With r2SCAN, we obtain for GaCr$_{4}$N$_{3}$ (space group #63) a cell volume V of 329.9 Å³, a number of formula units Z of 4 and a volume per atom of 10.31 Å³. With r2SCAN, we obtain for Sr$_{4}$CdAg$_{3}$In$_{4}$ (space group #6) a volume of the conventional unit cell (12 atoms) of 336.2 Å³. Calculations on MgGa$_{2}$ (space group #139) with PBEsol yield a cell volume V (6 atoms) of 110.6 Å³. Calculations on MgLa2Al7 (space group P-4m2) with r²SCAN+D3(BJ)-ATM yield a conventional cell volume of 215.4 Å³ and a number of formula units Z of 1.